Simulation summary

We ran r²SCAN on NiCrS$_2$ (space group R3m, rhombohedral) and found that its max. atomic moment is 2.79 μ_B, its magnetic polarization J is 0.39 T, its abs(P(E$_F$)) is 77 % and its energy gain of the FM state over the most stable alternative spin configuration is 24 meV per magnetic atom.